Calculated properties

## InIr8Y3 (R3m)
DFT (r2SCAN) results
mean atomic volume: 17.6 Å³ per atom

## wurtsalt ZnZrN2 (P3m1), at 300 K
DFT (r2SCAN) results
κ_lat: 8.0 W m⁻¹ K⁻¹
lattice thermal conductivity κ_pure of isotopically pure material: 8.2 W m⁻¹ K⁻¹
polycrystalline lattice thermal conductivity (100 nm grain size): 5.7 W m⁻¹ K⁻¹
lattice contribution to the thermal diffusivity: 3.0 mm²/s
isochoric heat capacity Cv: 2.64 MJ/(m³ K)
heat-capacity-weighted mean anharmonic linewidth relative to frequency (%): 3.4

## Ti5As4 (P6_3/mcm), O interstitial (O_i)
DFT (r2SCAN) results
binding energy of an extra oxygen atom to the host lattice: 1.85 eV
ΔV on adding one O atom: 16.7 Å3
Δμ_tot of the cell upon incorporation of a single O atom: 0.00 Bohr magnetons

## Al12Cr (Im-3)
DFT (PBEsol) results
remark: without LO-TO splitting
highest optical phonon frequency at Γ: 368 cm^-1

## KNa4Ca4As4O16F (I4/m)
DFT (r2SCAN) results
modulus of rigidity: 32 GPa
E: 82 GPa

## BeGeAsP (I2_12_12_1)
DFT (r2SCAN) results
E(VB) − E(VB−1): 0.01 eV

## Al2Pd5La (I4/mmm)
DFT (r2SCAN) results
modulus of rigidity: 47.0 GPa
E: 126 GPa
Poisson ratio (ν): 0.34
theoretical density: 9.11 g/cm3
bulk modulus −V(∂P/∂V): 131 GPa
universal anisotropy factor AU: 0.04

## Re2PCl13 (P2_1/m)
r2SCAN+rVV10 results
mean atomic volume: 25.7 Å³ per atom

## C10H8Cl2N2S2Sn (C2/c)
r2SCAN+rVV10 results
convex hull distance ΔE_hull: 253 meV per atom
cohesive energy per atom: 4.85 eV/atom
theoretical density: 2.11 g/cm3
formation energy E_f calculated with spin–orbit coupling (SOC): -0.147 eV/atom

## NbZnF6 (C2/m)
hybrid DFT (HSE06) results
calculated Eg: 2.32 eV

## NaBiTi2O6 (Imm2), on the lattice of NaBiHf2O6
sX-LDA results
calculated minimum direct band gap: 4.256 eV
observed: unstrained Na0.5Bi0.5TiO3 (alloy, R3c): optical gap 3.03 eV (ceramic, UV-visible)

## AlFeTi (Pnma)
DFT (r2SCAN) results
net magnetization: 0.31 μ_B/atom